First-principles data

VNbO4 (C2/m); r2SCAN+U; lowest zone-centre optical mode frequency: 105 cm⁻¹
MnMg3Te4 (P-4m2); DFT (r2SCAN); lowest zone-centre optical mode frequency: 44 cm⁻¹
CrPrCaO4 (Cmc21); r2SCAN+U; lowest zone-centre optical mode frequency: 60 cm⁻¹
GaMg2AgTe4 (I-42m); r2SCAN+rVV10; lowest zone-centre optical mode frequency: 38 cm⁻¹; wavenumber of the highest vibrational mode at the Brillouin zone center with TO–LO splitting: 287 cm⁻¹